First-principles data

formula & space group & method & remark & result \\
\hline
tetragonal CaLaHOCl$_{2}$ & P4/nmm & r²SCAN & - & net spin moment 0.00 μB/atom \\
tetragonal intermetallic Fe$_{4}$Pd$_{15}$Ag & P4/mmm & r²SCAN & - & maximum ρλ over the transport axes 15.0 ×10⁻¹⁶ Ω m²; current spin polarization 60 % \\
SmBi2O4Cl & P4/mmm & r²SCAN & - & occupation n_2p per O atom 5.0; occupied O 2p band centre relative to the VBM -2.10 eV; occupation n_3p per Cl atom 5.6; occupied Cl 3p band centre relative to the VBM -1.82 eV \\
rhombohedral platinum disulphide & R-3m & r2SCAN with spin–orbit coupling & The undoped crystal's own electrons and holes change the coefficient by 10 μV/K or more up to 10¹⁸ per cm³ at 900 K, and the second set's often at heavier doping and lower temperature too. Those values hang on the gap, and on giving electrons and holes the same relaxation time. r2SCAN usually makes a gap too narrow. HSE06 gives these bands a gap of 1.77 eV & S$_{undoped}$(600 K) with DOS scattering -844 μV K⁻¹; S$_{undoped}$(900 K) with DOS scattering -520 μV K⁻¹ \\
CsYIn2Br6 & R3 & r2SCAN+rVV10 & - & d$_{NN}$(Y–Br) 2.78 Å; d$_{NN}$(In–Br) 3.14 Å; d$_{NN}$(Cs–Br) 3.44 Å \\
Sr6IrRhC6P4N2 & Pm & r²SCAN & doubtful: the gap is so narrow that the bands may be inverted & average electron effective mass 1.62 m_0 \\
TaTiMo10 & C2/m & r²SCAN & - & density of states N(E) averaged over approximately E$_{F}$ ± 0.4 eV 0.477 states/eV per atom; highest zone-center phonon frequency of the computed cell 285.1 cm^-1; ΔE$_{mix}$ vs. Cmmm TiMo$_{5}$ and Cmmm TaMo$_{5}$ -1.710 meV per atom \\
orthorhombic Rb$_{3}$NaH$_{4}$Po$_{4}$ & Imm2 & LDA & - & density of states N(E) averaged over approximately E$_{F}$ ± 0.4 eV 0.382 states/eV per atom \\
Cs3Pb2CeSe6 & C2/m, no. 12 & r2SCAN+rVV10 & - & principal EFG component V$_{zz}$ at the Pb site -0.91 ×10²¹ V/m²; asymmetry parameter of the electric field gradient at Pb 0.11 \\
tetragonal intermetallic WNi$_{3}$Mg$_{2}$ & P4/mmm & LDA & - & C$_{33}$ 184.5 GPa; C$_{44}$ 103.6 GPa; Poisson's ratio (Voigt–Reuss–Hill average) 0.284; longitudinal sound speed in the polycrystalline material 5.316 km/s; transverse acoustic velocity v$_{T}$ in polycrystalline form 2.921 km/s; Debye characteristic temperature from elastic data 413.4 K \\
tetragonal calcium zinc indium germanide (Ca$_{2}$Zn$_{4}$InGe$_{3}$) & P-4m2 & r²SCAN & - & stiffness matrix element C$_{11}$ 108 GPa; stiffness matrix element C$_{12}$ 46.9 GPa; stiffness matrix element C$_{13}$ 35.4 GPa; stiffness matrix element C$_{33}$ 142 GPa; stiffness matrix element C$_{44}$ 27.2 GPa; stiffness matrix element C$_{66}$ 30.6 GPa \\
double perovskite lanthanum magnesium titanate & - & r2SCAN shifted to the HSE06 gap & - & RI (long-wavelength limit) 2.11; electronic dielectric constant 4.45; index of refraction at 589 nm 2.16; Δn(λ → ∞) 0.026; birefringence Δn at 589 nm 0.028; Abbe number V$_{d}$ 33 \\